{"compound": "La₂Ag₃Ga₄Al", "space_group": "P4̄m2", "method": "r²SCAN", "ratio of absorption cross-section to particle volume for a small sphere suspended in water at wavelengths of 400 to 700 nm [μm²/μm³]": 18, "ratio of absorption cross-section to particle volume for a small sphere suspended in water at wavelengths of 700 to 1350 nm [μm²/μm³]": 6.2}
{"compound": "Fe₄Rh₄Pd₅", "space_group": "I4/m", "method": "r²SCAN", "volume magnetization μ_0M [T]": 1.21, "electron spin polarisation at ε_F [%]": -49}
{"compound": "Np₂SnCl₈", "space_group": "C2/m", "method": "r²SCAN+rVV10", "width of the fully spin-polarized energy window below the VBM [eV]": 1.31, "opposite-spin conduction band edge above the CBM [eV]": 0.31}
{"compound": "Nd₂Zr₂O₅S₂", "space_group": "I4/mmm", "method": "r²SCAN", "remark": "4f levels left out", "energy above the convex hull [meV/atom]": 0.0, "theoretical density [g/cc]": 5.31}
{"compound": "Sn₂V₂SSe₇", "space_group": "P3m1", "method": "PBEsol+DMFT", "largest persistent d-electron local moment in the paramagnet [μB]": 0.798, "highest instantaneous on-site magnetic moment of the d electrons [μB]": 1.986, "effective mass enhancement": 1.586}
{"compound": "MnTiO4", "space_group": "Cmmm", "method": "r²SCAN, with HSE06's ε∞", "top of the phonon spectrum at Γ with the LO–TO correction applied [cm^-1]": 840, "birefringence Δn at zero frequency": 4.21}
{"compound": "Ac₂MgRuO₆", "space_group": "Fm3̄m", "method": "r²SCAN", "minimum ruthenium–oxygen bond distance d_min [Å]": 1.98, "minimum magnesium–oxygen bond distance d_min [Å]": 2.01, "minimum actinium–oxygen bond distance d_min [Å]": 2.82}
{"compound": "Y2Ga2Sn2N", "space_group": "I4/mmm", "method": "r²SCAN", "theoretical density [g/cc]": 6.273, "average nearest-neighbor distance [Å]": 2.452, "lattice parameter a [Å]": 4.506, "c lattice constant [Å]": 14.83, "average distance from the Sn site to its 9 nearest neighbors [Å]": 3.106}
{"compound": "Mg₂Hg₆SeSTe₆", "space_group": "Pm", "method": "MACE-MPA-0 (machine-learned potential)", "G_VRH [GPa]": 14.25, "polycrystalline Young's modulus (Hill) [GPa]": 37.67, "highest Γ-point phonon frequency of the simulation cell [cm^-1]": 237.6, "ΔE_mix vs. R3m MgHg₃SeTe₃ and R3m MgHg₃STe₃ [meV/atom]": -2.499, "VRH Poisson's ratio": 0.322, "longitudinal wave velocity of the polycrystalline aggregate [km/s]": 2.898}
{"compound": "Y₂GaSn", "space_group": "P2₁/m", "method": "r²SCAN", "elastic stiffness constant C44 [GPa]": 69.4, "elastic stiffness constant C55 [GPa]": 47.3, "elastic stiffness constant C66 [GPa]": 41.5, "elastic stiffness constant C15 [GPa]": -12.3, "elastic stiffness constant C25 [GPa]": 8.1, "elastic stiffness constant C35 [GPa]": 0.0}
{"compound": "Cu2ZnSnS4", "space_group": "I-4", "system": "Se substituting for Zn, 1 in 4", "method": "HSE06", "substitutional energy [eV]": 3.91}
{"compound": "Zn₂Si₂As₃P", "space_group": "C2", "system": "Zn-site Li, growth conditions giving the lowest defect formation energy", "method": "r²SCAN with HSE06 band edges", "defect formation energy at mid-gap [eV]": 0.19}